Ni6AlGe in P4/mmm was studied in DFT (r2SCAN), where its ΔE_hull equals 2 meV per atom, its atomisation energy per atom equals 4.76 eV/atom, its DOS at E_F equals 0.66 per eV per atom, its bare linear specific-heat coefficient γ_b equals 12.56 mJ/(mol K²) and its crystal density equals 8.53 g/cc.

melt-quenched amorphous Ge–As–Se (16 at.% Ge, 11 at.% As and 73 at.% Se) was studied in r2SCAN+rVV10 (remark: a learned potential made the glass), where its S_vib(300 K) equals 4.97 k_B per atom and its zero-point vibrational energy equals 27.2 meV per atom.

Within r2SCAN+U, BaEr₂NiO₅ in Immm is found to have a phonon contribution to the entropy (T = 50 K) of 18.9 J/(mol K), a phonon contribution to the entropy (T = 100 K) of 65.7 J/(mol K), a phonon contribution to the entropy (T = 200 K) of 154.8 J/(mol K), a phonon contribution to the entropy (T = 298 K) of 224.1 J/(mol K), a phonon contribution to the entropy (T = 600 K) of 366.3 J/(mol K) and a phonon contribution to the entropy (T = 1000 K) of 477.0 J/(mol K).

Within DFT (r2SCAN), palladium silicide (Pd2Si) in P4/nmm is found to have a ΔE_hull of 62 meV per atom, an atomisation energy per atom of 4.91 eV/atom, a DOS at E_F of 0.13 per eV per atom, a bare linear specific-heat coefficient γ_b of 0.90 mJ/(mol K²) and a crystal density of 9.14 g/cc. In the lab, Pd2Si (P-62m) shows a Sommerfeld coefficient of 1.659 mJ/(mol K²) (low-temperature specific heat). In the lab, Pd2Si (hexagonal, large cell, P-62m) shows a density of 9.46 g/cm³.